DFT results

Formula  Space group  Method  vib. entropy (50 K) [J/(mol K)]  vib. entropy (100 K) [J/(mol K)]  vib. entropy (200 K) [J/(mol K)]  vib. entropy (298 K) [J/(mol K)]  vib. entropy (600 K) [J/(mol K)]  vib. entropy (1000 K) [J/(mol K)]
rhombohedral ordered CaSe0.5S0.5  R-3m  r²SCAN  4.2  18.4  44.6  62.6  96.4  121.6